Computed values

| Compound | Symmetry | System | Theory | Remark | Result |
|---|---|---|---|---|---|
| Li4P2S6 | P-3m1 | lithium monovacancy, Wyckoff position 6h (0.33, 0, 0.5) | r2SCAN with HSE06 band edges | further charges may be stable | zero-phonon energy for electron capture at a centre of charge 0 3.14 eV; Franck-Condon shift d_FC for capture of an electron by a center of charge 0 0.52 eV; ⟨ħω⟩ (e⁻ capture, initial q = 0) 46 meV; lower bound on the Huang–Rhys factor S for electron capture in charge state 0 11.3; classical nonradiative multiphonon (NMP) barrier for electron capture in charge state 0 3.27 eV; peak emission energy E_em for electron capture at charge 0 (if radiative) 2.62 eV |
| infinite-layer SrFeO2 | - | - | r2SCAN+U | - | incompressibility 116 GPa |
| Y2Ni3P | Fmmm | - | r2SCAN | - | calculated band gap E_g 0.00 eV |
| InGa4As4Sb | Cm | - | HSE12 | - | calculated band gap E_g 0.97 eV |
| Ba2AmRuO6 | Fm-3m | - | r2SCAN | - | calculated band gap E_g 0.00 eV |
| SrPtGeO6 | P-31c | - | HSE06 | - | calculated minimum direct band gap 0.45 eV |
| La2Pt4Ga3 (041) | Cmce | - | r2SCAN | - | surface energy per unit area 1.10 J/m² |
| B11 TiAg | - | - | r2SCAN | - | shear modulus G 47 GPa; elastic modulus (E) 124 GPa |
| VSbO5 | C2/c | substitutional tin impurity at the antimony site, 1 in every 4 substituted | HSE06 | doubtful: it includes the strain energy of another functional's geometry | ΔE_sub 1.80 eV |
| Mg6IrRh2Cu3 | C2/m | at 6 GPa | r2SCAN | - | lowest optical phonon frequency at Γ (imaginary shown as negative) 62.73 cm^-1 |
| AgSnVO5 | C2/c | - | HSE06 | - | calculated minimum direct band gap 2.91 eV; calculated E_g^SOC 2.77 eV; calculated SOC-corrected minimum direct gap 2.85 eV |
| olivine-type CaYGaO4 | Pnma | T = 600 K | r2SCAN | - | percentage ratio of third-order to harmonic forces under classical thermal sampling 24; four-phonon share of heat-carrying phonon scattering in per cent 6; percent of lattice heat conduction due to interband phonon tunneling 13 |